GaSb/Cd0.8125Zn0.1875Se heterojunction, (110) orientation, at the in-plane lattice constant of GaSb by HSE06 + spin-orbit coupling -> hole barrier from the first layer into the second 1.48 eV, calculated first layer's gap 0.593 eV, calculated second layer's gap 1.40 eV
InP/Ge heterojunction, (110) orientation, at the in-plane lattice constant of In0.75Ga0.25P by HSE06 + spin-orbit coupling -> hole barrier from the first layer into the second -0.912 eV, calculated first layer's gap 1.43 eV, calculated second layer's gap 0.281 eV; vs measured: the interface of Ge with InP: valence band offset = 0.64 eV (in size, (110) face, amorphous Ge overlayer, photoemission)